Simulation summary

Q: What does r2SCAN give for ScFe2BC (Cmcm, No. 63)?
A: The max. atomic-sphere spin moment ms is 1.77 Bohr magnetons and the stabilization energy of the best altermagnetic state over the best competing magnetic state is -105 meV per magnetic atom.

Task: estimate the r2SCAN result for Mg2FeRh5B2 (P4/mbm, No. 127).
Answer: max. atomic-sphere spin moment ms 3.40 Bohr magnetons and stabilization energy of the best altermagnetic state over the best competing magnetic state -30 meV per magnetic atom

Q: What does r2SCAN+U give for Fe(TeO3)F (P2_1/c, No. 14)?
A: The max. atomic-sphere spin moment ms is 3.99 Bohr magnetons and the stabilization energy of the best altermagnetic state over the best competing magnetic state is -9.1 meV per magnetic atom.

Q: What does r2SCAN give for BaCuCmS3 (Cmcm, No. 63)?
A: The max. atomic-sphere spin moment ms is 6.64 Bohr magnetons and the stabilization energy of the best altermagnetic state over the best competing magnetic state is -3.4 meV per magnetic atom.